Calculated properties

| formula | space group | case | theory | remark | result |
|---|---|---|---|---|---|
| NiCo2Sn2 | P-6m2 | - | r2SCAN meta-GGA | not the ground state | D(E) averaged from about 0.2 eV below to about 0.2 eV above E_F 0.577 states/eV per atom; spin polarisation of the electronic states near the Fermi level -39.23 %; largest atomic spin magnetic moment 1.516 Bohr magnetons |
| Ti3MoSi2 | Fmm2 | +2% uniaxial strain along [010] | LDA (VWN) | - | D(E) averaged from about 0.2 eV below to about 0.2 eV above E_F 0.808 states/eV per atom |
| SrPdAuAsSb | P4/nmm | - | GGA-PBEsol | - | D(E) averaged from about 0.2 eV below to about 0.2 eV above E_F 0.338 states/eV per atom |
| Cu2Al7 | P-31m | - | AM05 | doubtful | D(E) averaged from about 0.2 eV below to about 0.2 eV above E_F 0.330 states/eV per atom |
| LaCoSn6 | P4/mmm | at 1.5 GPa | r2SCAN meta-GGA | - | D(E) averaged from about 0.2 eV below to about 0.2 eV above E_F 0.781 states/eV per atom |
| Au2Cu8Si | - | (100)-oriented film, about 13 Å thick (on the ordered crystal's own axes), with Li for the outermost Au | r2SCAN meta-GGA | - | D(E) averaged from about 0.2 eV below to about 0.2 eV above E_F 0.307 states/eV per atom |
| SrPt2SiAl | I-4m2 | - | GGA-PBEsol | - | D(E) averaged from about 0.2 eV below to about 0.2 eV above E_F 0.466 states/eV per atom; ħω_p (directional average) 5.564 eV; ω_p (basal plane) 6.370 eV; intraband plasma energy for polarisation parallel to the c axis 3.425 eV; orientation-averaged ρλ product 11.43 10⁻¹⁶ Ω m²; basal-plane ρλ 8.763 10⁻¹⁶ Ω m² |
| GdPdTl | P-62m | - | HSE06 hybrid DFT | - | D(E) averaged from about 0.2 eV below to about 0.2 eV above E_F 0.465 states/eV per atom; spin polarisation of the electronic states near the Fermi level -9.60 %; largest atomic spin magnetic moment 7.197 Bohr magnetons |
| TiCo | Pnma | (100) surface, 5.2 Å film | optB88-vdW | - | D(E) averaged from about 0.2 eV below to about 0.2 eV above E_F 0.850 states/eV per atom |
| RbCuF3 | I4/mcm | (100) surface, 11.8 Å film | vdW-DF3-opt2 | - | D(E) averaged from about 0.2 eV below to about 0.2 eV above E_F 0.243 states/eV per atom |
| rock salt gallium telluride | Fm-3m | +1.5% biaxial strain in the (001) plane | PBEsol+SOC | - | D(E) averaged from about 0.2 eV below to about 0.2 eV above E_F 0.410 states/eV per atom; average v_F 11.02 10⁵ m/s |
| Si7C | Amm2 | +3.38% shear strain between [100] and [001] | r2SCAN meta-GGA | - | D(E) averaged from about 0.2 eV below to about 0.2 eV above E_F 0.065 states/eV per atom; E(ε) − E(0) 5.331 meV atom⁻¹; shearing stress 2.869 GPa |
| HfTi3C3Si | R3m | -0.5% uniaxial strain along [0001] | r2SCAN meta-GGA | - | D(E) averaged from about 0.2 eV below to about 0.2 eV above E_F 0.262 states/eV per atom; E(ε) − E(0) 0.296 meV atom⁻¹; σ (uniaxial, tension positive) -1.595 GPa |
| Ti3Cu | P4/mmm | (110) surface, 4.0 Å film | r2SCAN meta-GGA | - | D(E) averaged from about 0.2 eV below to about 0.2 eV above E_F 1.228 states/eV per atom |
| W3Cr | Pm-3n | - | rMS-RPBEl | doubtful | D(E) averaged from about 0.2 eV below to about 0.2 eV above E_F 0.398 states/eV per atom |
| Hf2NbTe2 | I4/mmm | - | DFT-LDA | - | D(E) averaged from about 0.2 eV below to about 0.2 eV above E_F 0.463 states/eV per atom |